DFT results

Q: What does r2SCAN+rVV10 give for orthorhombic perovskite lanthanum gallate?
A: The largest acousto-optic figure of merit for longitudinal sound is 0.59 10⁻¹⁵ s³/kg, the largest Brillouin figure n⁷p²/ρv is 14.5 10⁻⁹ m² s/kg, the change of the mean refractive index with pressure is -0.41 10⁻³ per GPa and the largest stress-optic coefficient is 4.69 per TPa.